Simulation summary

| formula | space group | system | method | remark | computed E_g [eV] |
|---|---|---|---|---|---|
| Ti₄Pt₄In₂BiSb | I-4 | +4.5% uniaxial strain along [110] | HSE | - | 1.04 |
| MgZn₂Se₃ (magnesium zinc selenide) | Cc | - | HSE | - | 2.79 |
| MgAg3Au4 | I4/mmm | - | r²SCAN | - | 0.00 |
| Tl₄Ce₃ScS₈ (thallium cerium scandium sulfide) | R-3m | - | HSE | - | 2.04 |
| HoSeCl | Pmmn | - | HSE | 4f levels left out | 3.12 |
| Sr2LaMn2O7 | I4/mmm | - | HSE | - | 0.00 |
| BaCo₆As₂ (barium cobalt arsenide) | P4/mmm | +2.4% biaxial strain in the (001) plane, other dimensions held | r²SCAN | - | 0.00 |
| R-phase bismuth ferrite | - | -1% biaxial strain in the (0001) plane | HSE | - | 3.53 |